First-principles data

According to HSE06 with spin-orbit coupling, SrLaIn2As3 [P21/m, No. 11] has a HSE06+SOC band gap of 0.41 eV, an E_inv (HSE06, negative for inverted bands) of 0.41 eV and a HSE06 topological band gap of 0.00 eV.